1. MoSeS on HfNCl: r2SCAN+rVV10 adhesion energy 14.8 meV/Å², van der Waals gap 3.35 Å, interfacial dipole step ΔV 0.0987 eV
2. monolayer WSeTe stacked on monolayer BiTeI: r2SCAN+rVV10 (remark: unreliable, as it has next to no gap) adhesion energy 13.46 meV/Å², van der Waals gap 3.824 Å, interfacial dipole step ΔV -0.08 eV
3. monolayer MoSTe stacked on monolayer PtTe$_{2}$: r2SCAN+rVV10 adhesion energy 15.6 meV/Å², van der Waals gap 3.90 Å, interfacial dipole step ΔV -0.142 eV
4. MoTeS on ZrS2: r2SCAN+rVV10 adhesion energy 15.50 meV/Å², van der Waals gap 3.327 Å, interfacial dipole step ΔV -0.02 eV
5. monolayer WTeS stacked on monolayer MoSe$_{2}$: r2SCAN+rVV10 adhesion energy 17.60 meV/Å², van der Waals gap 3.433 Å, interfacial dipole step ΔV 0.044 eV
6. monolayer HfSSe stacked on monolayer WSTe: r2SCAN+rVV10 (remark: unreliable, as it has next to no gap) adhesion energy 16.4 meV/Å², van der Waals gap 3.73 Å, interfacial dipole step ΔV 0.400 eV
7. monolayer LaOBr stacked on monolayer antimonene: r2SCAN+rVV10 adhesion energy 9.96 meV/Å², van der Waals gap 3.73 Å, interfacial dipole step ΔV -0.102 eV
8. monolayer PtSTe stacked on monolayer TiNBr: r2SCAN+rVV10 (remark: unreliable, as it has next to no gap) adhesion energy 13.03 meV/Å², van der Waals gap 3.665 Å, interfacial dipole step ΔV -0.728 eV
9. HfNI on SnS: r2SCAN+rVV10 adhesion energy 16.49 meV/Å², van der Waals gap 3.60 Å, interfacial dipole step ΔV -0.147 eV
10. monolayer SnO stacked on monolayer MoTeSe: r2SCAN+rVV10 adhesion energy 13.8 meV/Å², van der Waals gap 3.69 Å, interfacial dipole step ΔV -0.155 eV
11. monolayer GaS stacked on monolayer ZrNCl: r2SCAN+rVV10 adhesion energy 12.6 meV/Å², van der Waals gap 3.38 Å, interfacial dipole step ΔV 0.0467 eV
12. Cu2WS4 on HfNBr: r2SCAN+rVV10 adhesion energy 12.38 meV/Å², van der Waals gap 3.40 Å, interfacial dipole step ΔV 0.048 eV